DFT results

According to HSE06, Rh3Al5 in P-6m2 has a stiffness matrix element C44 of 13.64 GPa, a Poisson's ratio (Voigt–Reuss–Hill average) of 0.395, an aggregate compressional wave velocity V_P of 5.196 km/s, a polycrystalline transverse sound velocity of 2.163 km/s and a θ_D from elastic constants of 297.7 K.

According to PET-OMat-S (machine-learned potential), NiPdAu2In in P3m1 has a stiffness matrix element C44 of 27.63 GPa, a maximum phonon frequency at Γ (simulation cell) of 209.1 cm-1, a Poisson's ratio (Voigt–Reuss–Hill average) of 0.413, an aggregate compressional wave velocity V_P of 3.454 km/s, a polycrystalline transverse sound velocity of 1.330 km/s and a θ_D from elastic constants of 170.6 K.

At the MACE-MPA-0 (machine-learned potential) level, ordered Cd0.2Zn0.8S0.6Se0.4 in R3m shows a stiffness matrix element C44 of 20.88 GPa, a Poisson's ratio (Voigt–Reuss–Hill average) of 0.315, an aggregate compressional wave velocity V_P of 4.488 km/s, a polycrystalline transverse sound velocity of 2.331 km/s and a θ_D from elastic constants of 273.8 K.

According to SevenNet-0 (machine-learned potential), YCa2SbO6 in R3 has a stiffness matrix element C44 of 71.49 GPa, a Poisson's ratio (Voigt–Reuss–Hill average) of 0.287, an aggregate compressional wave velocity V_P of 6.778 km/s, a polycrystalline transverse sound velocity of 3.706 km/s and a θ_D from elastic constants of 512.1 K.

At the MACE-MPA-0 (machine-learned potential) level, BeAg2VSe4 in I-4 shows a stiffness matrix element C44 of 18.77 GPa, a Poisson's ratio (Voigt–Reuss–Hill average) of 0.358, an aggregate compressional wave velocity V_P of 3.641 km/s, a polycrystalline transverse sound velocity of 1.712 km/s and a θ_D from elastic constants of 200.0 K.

According to AM05, elemental potassium (K) in Im-3m (remark: from a calculation that gave no moduli) has a stiffness matrix element C44 of 2.6 GPa and a stiffness matrix element C66 of 2.6 GPa. Experimentally, it has a C44 of 1.88 GPa (bcc, single crystal, 295 K, adiabatic).

According to PET-MAD-S 1.6 (machine-learned potential), CuCd2AlTe4 in I-42m has a stiffness matrix element C44 of 24.24 GPa, a Poisson's ratio (Voigt–Reuss–Hill average) of 0.328, an aggregate compressional wave velocity V_P of 3.510 km/s, a polycrystalline transverse sound velocity of 1.776 km/s and a θ_D from elastic constants of 188.5 K.

According to MACE-MPA-0 (machine-learned potential), In2RuAlO6 in R-3 has a stiffness matrix element C44 of 53.79 GPa, a Poisson's ratio (Voigt–Reuss–Hill average) of 0.321, an aggregate compressional wave velocity V_P of 5.855 km/s, a polycrystalline transverse sound velocity of 3.006 km/s and a θ_D from elastic constants of 448.3 K.